DFT results

With vdW-DF-C09, we obtain for a sheet of Na2H6SnO6 (space group R-3) (1 layer) a cleavage energy of 0.7 J/m2.